[r2SCAN+U] LiMnBr₄ (No. 82): cell volume V = 377.2 Å³, number of formula units Z = 2